Calculated properties

r²SCAN+rVV10 gives Sr₂AuTe [Cmcm] a conventional cell volume of 533.8 Å³ and a number of atoms in the cell of 16. PBE predicts that Cu₂CdSnO₄ [C2/m] has a conventional cell volume of 231.2 Å³ and a number of formula units Z of 2. r²SCAN+rVV10 gives Ni3Sn-type Sc₃In a conventional cell volume (Z = 2) of 183.8 Å³. r²SCAN gives Ti₂PdZn₃ [Fmmm] a conventional cell volume (Z = 8) of 712.3 Å³. r²SCAN predicts that LaAl₂Si₂ [P3̄m1] has a conventional cell volume (Z = 1) of 108.9 Å³. r²SCAN predicts that Sc₂GaAl₅ [Pmmm] has a conventional cell volume (8 atoms) of 135.6 Å³ and a volume per atom of 16.95 Å³. r²SCAN+U gives CaNi2O4 [Pnma] a conventional cell volume of 276.1 Å³, a number of formula units Z of 4 and a volume per atom of 9.860 Å³. PBEsol gives Tl2SnCl6 [Fm-3m] a conventional cell volume of 960.7 Å³ and a number of atoms in the cell of 36. PBE predicts that NiAs-type ZrTe has a conventional cell volume of 96.40 Å³ and a number of atoms in the cell of 4. r²SCAN predicts that In₂Al₂NAs₃ [P4̄m2] has a conventional cell volume (8 atoms) of 176.4 Å³. HSE06+D3 gives HgCd3Te4 [I-42m] a conventional cell volume of 535.4 Å³ and a number of atoms in the cell of 16. PET-OMAD-S (machine-learned potential) predicts that Ta₃Tl [P4/mmm] has a conventional cell volume of 74.31 Å³ and a number of formula units Z of 1.